Computed values

| compound | space group | method | result |
|---|---|---|---|
| Li$_3$Sb | Immm | vdW-DF2 | conventional cell volume (Z = 2) 150.9 Å³ |
| ZnSnO$_3$ | R3m | optPBE-vdW | conventional cell volume (hexagonal axes, Z = 3) 200.5 Å³ |
| BeZnSn$_2$As$_4$ | I-42m | r2SCAN meta-GGA | conventional cell volume (Z = 2) 379.7 Å³; volume per atom 23.73 Å³ |
| beta-Li$_2$SO$_4$ | - | PBE+D3(BJ) | conventional cell volume 327.4 Å³; number of formula units Z 4 |
| HgZnSe$_2$ | Pnma | r²SCAN+rVV10 | conventional cell volume 473.3 Å³; number of formula units Z 4; volume per atom 29.58 Å³ |
| ordered Ti$_{0.5}$Hf$_{0.5}$O$_2$ | F-43m | DFT-LDA | conventional cell volume 631.2 Å³; number of atoms in the cell 24 |
| TaB$_2$ | R-3m | r2SCAN meta-GGA | conventional cell volume (hexagonal axes) 339.5 Å³; number of formula units Z 12; volume per atom 9.430 Å³ |
| Na$_2$PdBr$_6$ | R-3 | DFT-LDA | conventional cell volume (hexagonal axes, 27 atoms) 673.9 Å³; volume per atom 24.96 Å³ |
| ReCrB2 | Amm2 | AM05 | conventional cell volume (Z = 2) 72.18 Å³ |
| CaC2-type BaO$_2$ | - | r²SCAN+D4 | conventional cell volume (6 atoms) 98.76 Å³ |
| C16H19NO4 | P21 | r²SCAN+rVV10 | conventional cell volume (80 atoms) 712.0 Å³ |
| AgSbSe2 | C2/c | r2SCAN meta-GGA | conventional cell volume (Z = 4) 396.6 Å³; volume per atom 24.79 Å³ |
| CdHg$_4$Se$_5$ | I-4 | Stillinger-Weber (force field) | conventional cell volume 561.1 Å³; number of formula units Z 2 |
| Ti4Co5Ag | P4/mmm | r2SCAN meta-GGA | conventional cell volume 129.9 Å³; number of atoms in the cell 10 |
| Zr$_2$PdAu$_3$Al$_2$ | P3m1 | MACE-MPA-0 (machine-learned potential) | conventional cell volume (Z = 1) 146.7 Å³ |
| NiMnTi₂N₄ | #123 | r2SCAN meta-GGA | conventional cell volume 148.3 Å³; number of formula units Z 2 |